Simulation summary

## MgHg4SeTe4 (Imm2)
PET-OMAD-S (machine-learned potential) results
volume of the conventional unit cell: 659.2 Å³
number of formula units Z: 2

## Al₃Ba₃N₅ (P1̄)
r²SCAN results
conventional cell volume (Z = 2): 356.6 Å³

## GeRuSm₂ (Amm2)
r²SCAN results
unit cell volume (8 atoms): 186.0 Å³
volume per atom: 23.25 Å³

## α-alumina (R3̄c)
HSE06 results
unit-cell volume (hexagonal axes): 253.8 Å³
number of atoms in the cell: 30

## calcium peroxide (I4₁/amd)
PET-MAD-S 1.6 (machine-learned potential) results
cell volume: 204.7 Å³
number of formula units Z: 4
volume per atom: 17.06 Å³

## ILi₆O₅P (F4̄3m)
PBEsol results
unit cell volume (52 atoms): 590.8 Å³

## AlCaCu₅Ga (Cmcm)
r²SCAN results
conventional cell volume (Z = 4): 468.7 Å³

## NdOSbTa (P4/nmm)
HSE06 results
unit-cell volume (8 atoms): 166.1 Å³
volume per atom: 20.76 Å³

## RbCaH3 (Pm-3m)
r²SCAN+rVV10 results
conventional cell volume: 90.60 Å³
number of formula units Z: 1
volume per atom: 18.12 Å³

## BMnO₃ (R3̄c)
PBEsol results
unit cell volume (hexagonal axes): 265.7 Å³
number of atoms in the cell: 30

## LuPt (Pnma)
r²SCAN results
cell volume (Z = 4): 165.5 Å³

## Ag₃Te₈Y₃Zr (R3̄m)
PET-OMAD-S (machine-learned potential) results
cell volume (hexagonal axes): 1307 Å³
number of atoms in the cell: 45

## Sr2RhNbO6 (P21/m)
r²SCAN results
cell volume: 251.2 Å³
number of formula units Z: 2
volume per atom: 12.56 Å³

## LaO₆SnTi (I4̄)
MACE-MPA-0 (machine-learned potential) results
volume of the unit cell (18 atoms): 251.0 Å³
volume per atom: 13.94 Å³

## Rb2AuCl (Fm-3m)
rSCAN results
unit cell volume (16 atoms): 526.6 Å³

## NaAg2Cl3 (Immm)
GAM results
volume of the unit cell: 311.1 Å³
number of atoms in the cell: 12
volume per atom: 25.93 Å³

## γ-NOTa
r²SCAN+D3(BJ)-ATM results
unit-cell volume: 321.4 Å³
number of atoms in the cell: 24
volume per atom: 13.39 Å³

## MgCu2GeO4 (I-4)
PBEsol results
cell volume V: 187.5 Å³
number of formula units Z: 2
volume per atom: 11.72 Å³

## Cd5MgS3Se3 (P3m1)
r²SCAN+D3(BJ) results
conventional cell volume: 315.1 Å³
number of formula units Z: 1
volume per atom: 26.26 Å³

## As₂Co₂La (I4/mmm)
r²SCAN results
volume of the unit cell (10 atoms): 172.6 Å³
volume per atom: 17.26 Å³

## MnP-type platinum silicide
AM05 results
cell volume (8 atoms): 118.7 Å³
volume per atom: 14.84 Å³

## As₄Ba₈H₂O (I4/mmm)
PBE+D3(BJ) results
volume of the conventional unit cell (Z = 2): 938.5 Å³

## SiP (C2/m)
r²SCAN+rVV10 results
volume of the conventional unit cell: 497.0 Å³
number of formula units Z: 12
volume per atom: 20.71 Å³

## AcCsF₄ (P4/mmm)
SevenNet-l3i5 (machine-learned potential) results
cell volume V (6 atoms): 129.1 Å³